Computed values

crystal	space group	system	functional	remark	result
orthorhombic-I ZrO2	Pbca	Cr on Zr's site, in the growth that favours it most	r²SCAN with HSE06 band edges	-	formation energy with Fermi level at valence band top (charge +2) -0.72 eV; formation energy with Fermi level at valence band top (charge 0) 1.60 eV; formation energy with Fermi level at valence band top (charge -1) 3.74 eV; formation energy with Fermi level at valence band top (charge -2) 8.24 eV
CdMg₂O₄Zn	I4̄2m	Mg_Zn center, at the chemical potential limit most favorable to the defect	r²SCAN with HSE06 band edges	-	formation energy with Fermi level at valence band top (charge 0) 0.18 eV
CuMgO₄V	Cmcm	Hᵢ center, at the chemical potential limit most favorable to the defect	r²SCAN with HSE06 band edges	-	formation energy with Fermi level at valence band top (charge +1) -0.01 eV; formation energy with Fermi level at valence band top (charge -1) 4.36 eV
AlLa₃O₆	Cmc2₁	F_O center, 8b site (0.16, 0.01, 0.27), under growth conditions most favorable to the defect	r²SCAN with HSE06 band edges	further charges may be stable	formation energy with Fermi level at valence band top (charge +1) -3.72 eV
AlO₆SbSn	P3̄1c	Sb_Sn center, at the chemical potential limit most favorable to the defect	r²SCAN with HSE06 band edges	further charges may be stable	formation energy with Fermi level at valence band top (charge +1) -2.60 eV; formation energy with Fermi level at valence band top (charge -1) 4.53 eV
GaNi₂SbTi₂	I4̄2d	As_Sb center, at the chemical potential limit most favorable to the defect	r²SCAN with HSE06 band edges	-	formation energy with Fermi level at valence band top (charge 0) 0.00 eV
Ca₂MgO₃	P3̄m1	Vac_O center, 2d position, fractional coordinates 1/3, 2/3, 0.85, growth conditions that best promote this defect	r²SCAN with HSE06 band edges	further charges may be stable	formation energy with Fermi level at valence band top (charge +2) -5.28 eV; formation energy with Fermi level at valence band top (charge +1) -2.76 eV; formation energy with Fermi level at valence band top (charge 0) 1.20 eV
ordered Ga₀.₅Al₀.₅P	P4̄m2	P_Ga center, at the chemical potential limit most favorable to the defect	r²SCAN with HSE06 band edges	-	formation energy with Fermi level at valence band top (charge +2) -0.49 eV; formation energy with Fermi level at valence band top (charge +1) 0.55 eV; formation energy with Fermi level at valence band top (charge 0) 1.94 eV; formation energy with Fermi level at valence band top (charge -1) 4.05 eV; formation energy with Fermi level at valence band top (charge -2) 6.60 eV
lanthanum copper oxyselenide	P4/nmm	Se_O center, at the chemical potential limit most favorable to the defect	r²SCAN with HSE06 band edges	-	formation energy with Fermi level at valence band top (charge 0) 3.06 eV
Ag₂CdGeSe₂Te₂	C2	Vac_Cd center, at the chemical potential limit most favorable to the defect	r²SCAN+rVV10 with HSE06 band edges	-	formation energy with Fermi level at valence band top (charge 0) 1.55 eV; formation energy with Fermi level at valence band top (charge -1) 1.60 eV; formation energy with Fermi level at valence band top (charge -2) 1.93 eV
Ge₃Se₂Te	P3m1	F_Te center, at the chemical potential limit most favorable to the defect	r²SCAN+rVV10 with HSE06 band edges	-	formation energy with Fermi level at valence band top (charge +1) 1.14 eV; formation energy with Fermi level at valence band top (charge 0) 1.80 eV; formation energy with Fermi level at valence band top (charge -1) 1.90 eV
AuO₃Sb	C2/m	Vac_Au center, atomic chemical potentials pinned by the products of host decomposition	r²SCAN with HSE06 band edges	further charges may be stable; The perfect crystal gains by a distortion that a defect or a carrier set off in another calculation, so it is probably unstable at 0 K, and these numbers are for the undistorted form	formation energy with Fermi level at valence band top (charge -1) 0.22 eV
CoGeTe	Pbca	O_Te center, at the chemical potential limit most favorable to the defect	r²SCAN with HSE06 band edges	-	formation energy with Fermi level at valence band top (charge +1) 3.04 eV; formation energy with Fermi level at valence band top (charge 0) 3.10 eV; formation energy with Fermi level at valence band top (charge -1) 3.49 eV; formation energy with Fermi level at valence band top (charge -2) 5.01 eV
BiInSe₃	R3m	Vac_In center, at the chemical potential limit most favorable to the defect	r²SCAN+rVV10 with HSE06 band edges	further charges may be stable	formation energy with Fermi level at valence band top (charge +1) 0.91 eV; formation energy with Fermi level at valence band top (charge 0) 2.09 eV; formation energy with Fermi level at valence band top (charge -1) 2.71 eV; formation energy with Fermi level at valence band top (charge -3) 3.27 eV
AlCdCuTe₃	Cm	Mg_Cu center, at the chemical potential limit most favorable to the defect	r²SCAN+rVV10 with HSE06 band edges	-	formation energy with Fermi level at valence band top (charge +1) -0.04 eV; formation energy with Fermi level at valence band top (charge 0) 1.46 eV; formation energy with Fermi level at valence band top (charge -1) 2.99 eV
CdSnSbP	Cc	P vacancy, in the growth that favours it most	r²SCAN+rVV10 with HSE06 band edges	further charges may be stable	formation energy with Fermi level at valence band top (charge 0) 1.42 eV; formation energy with Fermi level at valence band top (charge -1) 1.49 eV